HSE06 predicts that Al on Ga's site next to N on O's site in β-Ga2O3 (C2/m) (remark: Al_Ga–N_O(+4) has rearranged away from the named sites; the host may rearrange around Al_Ga–N_O(+4)) has an association energy for Al_Ga⁰ + N_O⁴⁺ → (Al_Ga-N_O)⁴⁺ (positive means attraction) of -0.14 eV. PBE0 predicts that Ca on Al's site next to N on O's site in α-Al2O3 (R-3c) (remark: Ca_Al–N_O(+5) may not be converged) has an association energy for Ca_Al²⁺ + N_O³⁺ → (Ca_Al-N_O)⁵⁺ (positive means attraction) of 2.17 eV.